{"compound": "AuGa", "space_group": "No. 141", "method": "DFT-r2SCAN", "ΔHf [eV atom⁻¹]": 0.0}
{"compound": "VCr2Ir5", "space_group": "No. 71", "system": "193Ir nuclear gamma resonance (NGR) spectrum", "method": "DFT-r2SCAN", "average Mössbauer isomer shift (IS) referenced to iridium metal [mm/s]": 0.87}
{"compound": "TaAgAl", "space_group": "No. 11", "method": "DFT-r2SCAN", "electric field gradient Vzz at Ta [×10²¹ V/m²]": 18.3, "quadrupole asymmetry parameter for tantalum": 0.74, "Ta quadrupolar coupling magnitude [MHz]": 1401, "highest NQR transition frequency for Ta [MHz]": 283, "electric field gradient Vzz at Ag [×10²¹ V/m²]": -2.13, "quadrupole asymmetry parameter for silver": 0.37}
{"compound": "ZnO (zinc oxide)", "system": "migration of the tantalum interstitial, +3 charge state", "method": "DFT-r2SCAN", "remark": "In r2SCAN a form with the displaced host atom further from the guest, or the host further rearranged, lies up to 0.6 eV below the lowest compact form; In r2SCAN, at the highest saddle, a mostly filled level lies 0.18 eV above the host's conduction edge, so with that method's gap the defect may not hold this charge there", "migration barrier within the (0 0 1) plane [eV]": 1.26}
{"compound": "NbZn3/GaN (000-1) stack", "method": "DFT-r2SCAN", "γ_int [J/m^2]": 1.11}
{"compound": "RuPS", "space_group": "No. 4", "method": "DFT-r2SCAN", "elastic tensor component C46 [GPa]": -25.3}
{"compound": "Hg2Cd2ZnSe5", "space_group": "C2", "method": "r²SCAN+rVV10", "net magnetic moment μ [Bohr magnetons per atom]": 0.0}
{"compound": "TlCu(SO4)2", "space_group": "No. 147", "method": "r²SCAN shifted to the HSE06 gap", "refractive index perpendicular to the c axis at 589 nm": 1.55, "refractive index along the c axis at 589 nm": 1.16}